First-principles data

Formula, Space group, Theory, Real part of the dielectric constant at a wavelength of 633 nm, Imaginary part of the dielectric function at 633 nm
Hf3V8Mo, P3m1, r²SCAN, -3.1, 34
Mg4RhSn2, Cmmm, r²SCAN, -0.95, 18
RbNa6Hg4, P-6m2, r²SCAN, -11, 6.4
SrRu2GeP, I4mm, r²SCAN, 5.3, 12
Ca2Pd5Zn4, Fmmm, r²SCAN, -6.7, 15
RhPd2In3, P4/mmm, r²SCAN, -3.4, 7.8
Sr3Pd7Sb2, P2/m, r²SCAN, 0.15, 14
Au7In2SnSb2, C2/m, r²SCAN, -18, 23